CoAl3O6 (Ia-3, #206) | r2SCAN | energy above competing phases: 51 meV/atom
RuCuZn2 (Fm-3m, #225) | r2SCAN | energy above competing phases: 85 meV/atom | states at Fermi level: 0.25 per eV per atom
Bi2In2Se5 (P-3m1, #164) | r²SCAN+rVV10 (remark: with spin-orbit coupling) | energy above competing phases: 64 meV/atom
ZrSnSe4 (P-3m1) | r2SCAN | energy above competing phases: 0 meV/atom
BaZr4N6 (C2/c) | r2SCAN | energy above competing phases: -39 meV/atom
(SF3)(BF4) (P213, #198) | rev-vdW-DF2 | energy above competing phases: 25 meV/atom
Sr4Hf3Si(BO3)8 (P-1) | r²SCAN+rVV10 | energy above competing phases: 37 meV/atom
Pt8Cu3Ag5 (R-3m, #166) | r²SCAN+rVV10 | energy above competing phases: 33 meV/atom | cohesive energy: 4.91 eV/atom | states at Fermi level: 0.56 per eV per atom